- Cu3Sn alloyed with Ag at 6 of 30 Cu positions and Zn at 1 of 10 Sn positions: DFT-r2SCAN (remark: it fails the test of stability) volumetric change from elements to compound -7.13 %, formation enthalpy 0.0210 eV/atom, energy relative to competing phases 0.050 eV/atom
- Pd2Sb: DFT-r2SCAN volumetric change from elements to compound -14.1 %, formation enthalpy -131.7 kJ/mol, energy relative to competing phases -0.39 kJ/mol, Young's modulus 115 GPa, B_0 137 GPa, elastic shear modulus 42 GPa
- Pt-substituted NiSb2 (2 of 8 Ni sites): DFT-r2SCAN volumetric change from elements to compound -12.53 %, formation enthalpy -0.2696 eV/atom, energy relative to competing phases 0.0092 eV/atom
- Cu11Sb3 alloyed with Ag at 1 of 22 Cu positions and Pb at 1 of 6 Sb positions: DFT-r2SCAN volumetric change from elements to compound -9.56 %, formation enthalpy 0.104 eV/atom, energy relative to competing phases 0.10 eV/atom
- Fe-substituted Ag9In4 (7 of 36 Ag sites): DFT-r2SCAN (remark: it fails the test of stability) volumetric change from elements to compound -5.91 %, formation enthalpy 0.0310 eV/atom, energy relative to competing phases 0.078 eV/atom
- Cu-substituted AgAl (2 of 10 Ag sites): DFT-r2SCAN (remark: it fails the test of stability) volumetric change from elements to compound -0.407 %, formation enthalpy -0.0120 eV/atom, energy relative to competing phases 0.055 eV/atom
- Cu7In3 with Pb on 5 of 12 In sites: DFT-r2SCAN (remark: it fails the test of stability) volumetric change from elements to compound -8.22 %, formation enthalpy 0.0626 eV/atom, energy relative to competing phases 0.085 eV/atom
- Zn-substituted CuGa2 (1 of 7 Cu sites): DFT-r2SCAN volumetric change from elements to compound -7.94 %, formation enthalpy -0.0566 eV/atom, energy relative to competing phases 0.013 eV/atom
- Pt3In alloyed with Pd at 7 of 15 Pt positions and Pb at 1 of 5 In positions: DFT-r2SCAN volumetric change from elements to compound -10.37 %, formation enthalpy -0.4173 eV/atom, energy relative to competing phases 0.0161 eV/atom
- NiGa with Pb on 3 of 10 Ga sites: DFT-r2SCAN (remark: it fails the test of stability) volumetric change from elements to compound -12.85 %, formation enthalpy -0.1353 eV/atom, energy relative to competing phases 0.1850 eV/atom
- Ag9In4 with Au on 7 of 36 Ag sites and Ga on 3 of 16 In sites: DFT-r2SCAN volumetric change from elements to compound -5.92 %, formation enthalpy -0.0901 eV/atom, energy relative to competing phases 0.035 eV/atom
- Ni3In: DFT-r2SCAN volumetric change from elements to compound -12.37 %, formation enthalpy -22.24 kJ/mol, energy relative to competing phases 20.68 kJ/mol, Young's modulus 171.200 GPa, B_0 167.2 GPa, elastic shear modulus 64.4 GPa